Calculated properties

When C2H6Ag2N12 (C2/c) is calculated with r²SCAN+rVV10, the energy above hull is 296 meV/atom, the cohesive energy is 4.11 eV/atom and the density is 3.10 g/cm³.
When the sodium manganese protactinium selenide Na2MnPa2Se6 (C2/m) is calculated with r²SCAN+rVV10, the energy above hull is 54 meV/atom, the cohesive energy is 4.67 eV/atom, the density is 5.77 g/cm³ and the formation energy with spin-orbit coupling is -1.424 eV/atom.
We ran r²SCAN+U+rVV10 on the rubidium sodium cobalt iodide RbNaCoI4 (P21/m) and found that its energy above hull is 21 meV/atom, its density is 4.13 g/cm³ and its formation energy with spin-orbit coupling is -1.008 eV/atom.
When TlBa2DyS5 (Cmc21) is calculated with r²SCAN+rVV10 (remark: 4f levels left out), the energy above hull is 0.0 meV/atom, the density is 5.57 g/cm³ and the formation energy with spin-orbit coupling is -1.893 eV/atom.
We ran DFT (r2SCAN) on zinc pyroarsenate (Zn2As2O7) (C2/c) and found that its energy above hull is 0.0 meV/atom, its cohesive energy is 4.08 eV/atom and its density is 4.84 g/cm³.
When the cesium potassium cadmium fluoride CsKCd2F6 (P4/mmm) is calculated with DFT (r2SCAN), the energy above hull is 12 meV/atom, the cohesive energy is 3.60 eV/atom and the density is 4.89 g/cm³.
We ran r²SCAN+rVV10 on the cadmium zirconium bromide CdZrBr6 (P-31c) and found that its energy above hull is 6 meV/atom, its cohesive energy is 3.40 eV/atom and its density is 4.58 g/cm³.
When NaNdSe2 (R-3m) is calculated with r²SCAN+rVV10 (remark: 4f levels left out), the energy above hull is 0.0 meV/atom and the density is 5.02 g/cm³.
When MnIn(BF4)2 (P-3m1) is calculated with r²SCAN+U, the energy above hull is 179 meV/atom and the density is 2.97 g/cm³.
When LiPbBiCl6 (P-31c) is calculated with r²SCAN+rVV10, the energy above hull is 25 meV/atom, the cohesive energy is 3.16 eV/atom, the density is 4.32 g/cm³ and the formation energy with spin-orbit coupling is -1.397 eV/atom.
We ran DFT (r2SCAN) on the titanium platinum gallium antimonide Ti2Pt2GaSb (I-42d) and found that its energy above hull is 0.0 meV/atom, its cohesive energy is 5.31 eV/atom, its density is 9.99 g/cm³ and its formation energy with spin-orbit coupling is -0.951 eV/atom.
We ran r²SCAN+rVV10 on the rubidium yttrium mercury chloride RbYHgCl6 (P-31c) and found that its energy above hull is 51 meV/atom, its cohesive energy is 3.52 eV/atom, its density is 3.40 g/cm³ and its formation energy with spin-orbit coupling is -1.982 eV/atom.